Al2CaPt2 in P4/nmm by DFT-r2SCAN => unit cell volume 184.4 Å³, number of formula units Z 2, volume per atom 18.44 Å³
Sn2STe in R-3m by DFT-PBEsol => unit cell volume (hexagonal axes) 323.4 Å³, number of formula units Z 3
CuO4Sn2Zn in P4mm by PBE+D3(BJ) => unit cell volume 115.7 Å³, number of atoms in the cell 8, volume per atom 14.47 Å³
AlC3In2Nb6 in Cm by PET-MAD-S 1.6 (machine-learned potential) => conventional cell volume 368.1 Å³, number of atoms in the cell 24, volume per atom 15.34 Å³
CNNaS in R3m by PET-OMAD-S (machine-learned potential) => cell volume (hexagonal axes) 236.0 Å³, number of formula units Z 3, volume per atom 19.66 Å³
TiTa4C5 in I4/m by DFT-r2SCAN => conventional cell volume 218.6 Å³, number of atoms in the cell 20, volume per atom 10.93 Å³
Cr2O8PoSn in Cmmm by r²SCAN+U => volume of the conventional unit cell (24 atoms) 273.6 Å³, volume per atom 11.40 Å³
Ba(OH)I in P63mc by HSE06+D3 => cell volume V 201.4 Å³, number of atoms in the cell 8, volume per atom 25.18 Å³
AsLa2Ni2P in Amm2 by DFT-HSE06 => cell volume V 236.0 Å³, number of formula units Z 2
Ca4CdO5 in Immm by DFT-PBEsol => cell volume (20 atoms) 269.3 Å³
hcp Li in P6_3/mmc by DFT-PBEsol => unit cell volume (2 atoms) 40.10 Å³
Cu3GeS2Se2 in Fmm2 by DFT-r2SCAN => volume of the conventional unit cell (Z = 4) 622.4 Å³, volume per atom 19.45 Å³
Sr3Ag2Cu2P4 in P-3m1 by PET-OMat-S (machine-learned potential) => volume of the unit cell (11 atoms) 240.7 Å³, volume per atom 21.88 Å³
trigonal Se in P3_121 by DFT-PBEsol (remark: doubtful: it relaxed to a cell whose proportions differ from the given one's by over 8%) => unit-cell volume 71.61 Å³, number of atoms in the cell 3
IrSnSe4 in P2/m by r²SCAN+D3(BJ) => unit cell volume (Z = 1) 133.0 Å³
Ag4CuLa5 in P4/mmm by DFT-r2SCAN => conventional cell volume 270.4 Å³, number of atoms in the cell 10
HfTaTi2N4 in Cmmm by DFT-PBEsol => unit cell volume (Z = 2) 163.1 Å³
Ca6AlSi2 in Immm by DFT-r2SCAN => unit-cell volume (36 atoms) 1059 Å³
GaIn3O16V4 in C2 by PET-MAD-S 1.6+D3(BJ) (machine-learned potential) => volume of the unit cell (48 atoms) 507.4 Å³
NbO4Y in P-4m2 by TPSS => unit cell volume (Z = 1) 70.03 Å³, volume per atom 11.67 Å³
CoFeNi2 in I-4m2 by EAM (force field) => cell volume V (Z = 2) 89.13 Å³
NiSSn in Pca2_1 by DFT-r2SCAN => unit cell volume (Z = 4) 204.4 Å³
Bi2IrZr4 in I4/mcm by DFT-r2SCAN => volume of the unit cell (28 atoms) 674.2 Å³
BiF4K in R-3m by DFT-PBEsol => unit-cell volume (hexagonal axes) 307.1 Å³, number of atoms in the cell 18
AlMn2Pt in P4/mmm by AM05 (remark: not the ground state) => volume of the unit cell (Z = 1) 52.21 Å³, volume per atom 13.05 Å³
GaInLi2S4 in I-4 by DFT-HSE06 => unit-cell volume 342.2 Å³, number of formula units Z 2
MoN in P6_3/mmc by DFT-r2SCAN => volume of the unit cell (8 atoms) 79.90 Å³, volume per atom 9.987 Å³
Ba2O3Sr in Immm by rigid-ion Morse (force field) => volume of the conventional unit cell 234.1 Å³, number of atoms in the cell 12
As2Cu2Ti in P-3m1 by DFT-PBEsol => unit-cell volume (Z = 1) 77.82 Å³
AlO4Ta in P2/c by DFT-r2SCAN => conventional cell volume 120.5 Å³, number of atoms in the cell 12, volume per atom 10.04 Å³
BaPdZn2 in R-3m by PET-OMAD-S (machine-learned potential) => unit cell volume (hexagonal axes) 280.4 Å³, number of atoms in the cell 12
Sc in Fm-3m by DFT-r2SCAN => volume of the unit cell 100.3 Å³, number of atoms in the cell 4, volume per atom 25.07 Å³